1. Mg8RuSn2 [Immm]: r²SCAN C55 16.3 GPa, C66 50.3 GPa
2. Fe2MoAl [Fm-3m]: r²SCAN C11 237 GPa, C12 118 GPa, C44 127 GPa
3. Ca3Ni8In4 [P63mc]: r²SCAN C11 148 GPa, C12 72.2 GPa, C13 55.1 GPa, C33 159 GPa, C44 31.8 GPa
4. KNH2SO3 [Pbcm]: r²SCAN C44 10.8 GPa, C55 15.4 GPa, C66 7.8 GPa
5. PbC4NH5S2 [P-1]: r²SCAN C24 -1.3 GPa, C25 -1.2 GPa, C26 0.8 GPa, C34 14.6 GPa, C35 9.6 GPa, C36 7.7 GPa
6. Sr5W2N7 [P-1]: r²SCAN C11 137 GPa, C12 47.7 GPa, C13 52.0 GPa, C22 131 GPa, C23 48.7 GPa, C33 129 GPa
7. Sr2AlGeP [P21/m]: r²SCAN+rVV10 C11 65.9 GPa, C12 21.3 GPa, C13 25.5 GPa, C22 108 GPa, C23 19.0 GPa, C33 59.8 GPa
8. MgAgZn3 [P21/m]: r²SCAN C46 -20.7 GPa
9. AgAu2F8 [P-1]: r²SCAN+rVV10 C45 1.2 GPa, C46 5.0 GPa, C56 -1.0 GPa
10. C8H10Cl2N6Zn [C2/c]: r²SCAN+rVV10 C46 -1.0 GPa
11. SrIr2Zn5 [Immm]: r²SCAN C44 11.8 GPa, C55 20.7 GPa, C66 37.8 GPa
12. HfNiPdAl [P-3m1]: r²SCAN C11 259 GPa, C12 131 GPa, C13 116 GPa, C33 253 GPa, C44 60.1 GPa, C14 -13.5 GPa
13. C7H9N2NaO6 [P-1]: r²SCAN+rVV10 C24 3.5 GPa, C25 -0.9 GPa, C26 3.7 GPa, C34 11.8 GPa, C35 0.6 GPa, C36 2.8 GPa
14. PbZr3O8 [I-42m]: r²SCAN C11 415 GPa, C12 130 GPa, C13 78.7 GPa, C33 259 GPa, C44 19.5 GPa, C66 17.8 GPa
15. DyMo6S8 [R-3]: r²SCAN C11 134 GPa, C12 54.9 GPa, C13 71.2 GPa, C33 253 GPa, C44 57.9 GPa, C14 17.9 GPa
16. LiCdPO4 [Pna21]: r²SCAN C11 118 GPa, C12 46.5 GPa, C13 71.7 GPa, C22 116 GPa, C23 44.0 GPa, C33 158 GPa